GeSb2Te4(0001) on CaCrO4(100) / r2SCAN+rVV10 with HSE06 band edges / valence offset (film less substrate): 3.37 eV
YOF(0001) on BaMg2Bi2(0001) / r2SCAN+rVV10 with HSE06 band edges / valence offset (film less substrate): -5.27 eV / conduction offset (film less substrate): 0.82 eV
Fm-3m K2S(111) on P42/mnm GeO2(101) / r2SCAN+rVV10 with HSE06 band edges / valence offset (film less substrate): 2.67 eV / conduction offset (film less substrate): 2.28 eV
MgNb2O6(010) on rhombohedral Al2O3(01-12) / r2SCAN+rVV10 with HSE06 band edges / valence offset (film less substrate): -0.66 eV / conduction offset (film less substrate): -3.67 eV
ScN(100) on CaF2(111) / r2SCAN+rVV10 with HSE06 band edges / valence offset (film less substrate): 5.68 eV / conduction offset (film less substrate): -2.89 eV
PtF4(110) on SnSe2(0001) / r2SCAN+rVV10 with HSE06 band edges / valence offset (film less substrate): -1.57 eV / conduction offset (film less substrate): 0.460 eV
Na2Se(110) on Ge(110), fit 2 / r2SCAN+rVV10 with HSE06 band edges / valence offset (film less substrate): -2.38 eV / conduction offset (film less substrate): -0.100 eV
Fm-3m Mg2Ge(111) on I-42d CuPN2(100) / r2SCAN+rVV10 with HSE06 band edges / valence offset (film less substrate): 1.17 eV / conduction offset (film less substrate): -1.70 eV
Si3Ge(110) [diamond structure (100)] on Ba2ZrS4(001) / r2SCAN+rVV10 with HSE06 band edges / valence offset (film less substrate): 1.69 eV / conduction offset (film less substrate): 1.16 eV
P-4m2 AlInAs2(100) [zincblende (110)] on F-43m GaAs(110) / r2SCAN+rVV10 with HSE06 band edges (remark: not checked against measurements) / valence offset (film less substrate): -0.14 eV / conduction offset (film less substrate): -0.05 eV
I-42d CuAlSe2(110) on F-43m SiGe(110) / r2SCAN+rVV10 (remark: not checked against measurements) / valence offset (film less substrate): -0.73 eV
P63mc InN(10-10) on Fdd2 TiP2S6(100) / r2SCAN+rVV10 with HSE06 band edges / valence offset (film less substrate): 0.40 eV / conduction offset (film less substrate): -1.24 eV